Q: What does PBE give for L11 PtPd?
A: The volume of the conventional unit cell (hexagonal axes) is 92.52 Å³ and the number of formula units Z is 3.

Q: What does EAM (force field) give for Co2Pt2PdNi [P4mm]?
A: The conventional cell volume (6 atoms) is 77.38 Å³.

Q: What does PBE give for OsSnTe [Pmn2_1]?
A: The volume of the unit cell (6 atoms) is 133.8 Å³.

Task: estimate the r²SCAN+D3(BJ) result for Ca2AuO2Cl [R-3m].
Answer: unit cell volume (hexagonal axes, 18 atoms) 334.3 Å³